formula, space group, system, theory, remark, result
BaMgS2, "Pmmn, orthorhombic", p-type transport, r²SCAN+SOC, -, maximum S²σ/τ at room temperature 21 ×10¹⁰ W/(m K² s); maximum S²σ/τ at 600 K 51 ×10¹⁰ W/(m K² s); maximum S²σ/τ at 900 K 69 ×10¹⁰ W/(m K² s)
Li4Ba3Sn8, C2/m, electrons, HSE06+SOC, -, maximum S²σ/τ at room temperature 8.5 ×10¹⁰ W/(m K² s); maximum S²σ/τ at 600 K 15 ×10¹⁰ W/(m K² s); maximum S²σ/τ at 900 K 17 ×10¹⁰ W/(m K² s)
Sr3MoO6, P21/c, holes, HSE06+SOC, "The holes are so heavy that they may hop rather than move in bands, which the calculation assumes", maximum S²σ/τ at room temperature 16 ×10¹⁰ W/(m K² s); maximum S²σ/τ at 600 K 18 ×10¹⁰ W/(m K² s); maximum S²σ/τ at 900 K 17 ×10¹⁰ W/(m K² s)
MgBeSn2P4, "I-4, tetragonal", mobile electrons, r²SCAN+SOC, -, maximum power factor divided by relaxation time at room temperature with a Seebeck coefficient magnitude of at least 100 μV/K 12 ×10¹⁰ W/(m K² s)
ZnScRhO4, "Imma, orthorhombic", mobile electrons, r²SCAN+SOC, -, maximum S²σ/τ at room temperature 10 ×10¹⁰ W/(m K² s); maximum S²σ/τ at 600 K 30 ×10¹⁰ W/(m K² s); maximum S²σ/τ at 900 K 50 ×10¹⁰ W/(m K² s)
Sc3TaO7, C2221, electrons, r²SCAN+SOC, -, maximum S²σ/τ at room temperature 8.1 ×10¹⁰ W/(m K² s); maximum S²σ/τ at 600 K 15 ×10¹⁰ W/(m K² s); maximum S²σ/τ at 900 K 16 ×10¹⁰ W/(m K² s)
Rb3PdF5, "P4/mbm, tetragonal", p-type transport, HSE06+SOC, "The holes are so heavy that they may hop rather than move in bands, which the calculation assumes", maximum S²σ/τ at room temperature 3.4 ×10¹⁰ W/(m K² s); maximum S²σ/τ at 600 K 2.2 ×10¹⁰ W/(m K² s); maximum S²σ/τ at 900 K 1.7 ×10¹⁰ W/(m K² s)
rutile PtO2, -, mobile electrons, HSE06+SOC, -, maximum power factor divided by relaxation time at room temperature with a Seebeck coefficient magnitude of at least 100 μV/K 2.6 ×10¹⁰ W/(m K² s)